DFT results

orthorhombic AlB₂N₃ in No. 36 / DFT (PBE) / unit cell volume (24 atoms): 176.0 Å³ / volume per atom: 7.335 Å³
orthorhombic Ni₃Th₂Si₂ in No. 63 / r2SCAN meta-GGA / conventional cell volume (Z = 4): 500.1 Å³
tetragonal Sn₂Na in No. 139 / PW91 / unit cell volume: 171.8 Å³ / number of formula units Z: 2
monoclinic TiCrCa₂O₆ in No. 14 / r2SCAN+U / unit cell volume (20 atoms): 216.6 Å³ / volume per atom: 10.83 Å³
orthorhombic NiLa₂Sb in No. 62 / DFT (PBEsol) / unit-cell volume: 424.5 Å³ / number of atoms in the cell: 16
YbScNiSi2 in C2/m / r2SCAN meta-GGA / unit cell volume (20 atoms): 345.4 Å³ / volume per atom: 17.27 Å³
Ta2Nb4MoW5 in I4/mmm / r2SCAN+SOC / unit cell volume (24 atoms): 402.7 Å³ / volume per atom: 16.78 Å³
LaAl2Si2 in P-3m1 / WC / unit-cell volume: 107.2 Å³ / number of atoms in the cell: 5
tetragonal HfScMg in No. 129 / r2SCAN+rVV10 / unit-cell volume (6 atoms): 136.4 Å³
tetragonal AgRu₃ in No. 123 / DFT-LDA / cell volume V: 55.58 Å³ / number of atoms in the cell: 4
tetragonal Au₃Hf₂ in No. 129 / r2SCAN meta-GGA / unit cell volume: 187.2 Å³ / number of formula units Z: 2 / volume per atom: 18.72 Å³
orthorhombic Zn₂BeSSe₂ in No. 44 / r2SCAN meta-GGA / cell volume: 237.1 Å³ / number of atoms in the cell: 12
orthorhombic Al₄YAg in No. 71 / DFT (PBEsol) / unit cell volume: 227.0 Å³ / number of atoms in the cell: 12 / volume per atom: 18.92 Å³
tetragonal Ga₂In₃Te₃Se₂ in No. 139 / PET-OMat-S (machine-learned potential) / unit cell volume (20 atoms): 546.0 Å³
orthorhombic In₂Al₂NPAs₂ in No. 38 / DFT (PBEsol) / conventional cell volume (32 atoms): 678.7 Å³ / volume per atom: 21.21 Å³
trigonal Mg₂CaSb₂O₈ in No. 147 / AM05 / unit cell volume: 212.5 Å³ / number of formula units Z: 1